Simulation summary

Crystal & Space group & Functional & Atomic volume [Å³/atom] \\
\hline
trigonal YLa$_{3}$S$_{6}$ & P3m1, #156 & r2SCAN & 26.1 \\
HfTiIr6 & Fm-3m & PET-MAD-S 1.6 (machine-learned potential) & 14.8 \\